DFT results

r2SCAN meta-GGA run on Ta2Ni9Ge in P4/mmm finished: Ta-5d N(EF) per eV per Ta atom = 0.89, Ni-3d N(EF) per eV per Ni atom = 0.53, Ge-4s N(EF) per eV per Ge atom = 0.017, Ge-4p N(EF) per eV per Ge atom = 0.80